KPdH2Cl8 (P-1, #2) / r2SCAN+rVV10 / magnetic moment per formula unit 1.00 μB
Fe2Co3Ni3 (P-4m2) / DFT-PBEsol (remark: another spin order may be lower) / magnetic moment per formula unit 11.78 μB
Tl2CrCl5 (P4/mmm, #123) / r2SCAN+U / magnetic moment per formula unit 0.00 μB
BaAg2SnSe4 (P2/c) / DFT (r2SCAN) / magnetic moment per formula unit 0.00 μB